| Crystal | Space group | Functional | Debye temperature from elastic constants [K] |
|---|---|---|---|
| NbRuAl2 | P4/mmm, No. 123 | HSE06 | 537.6 |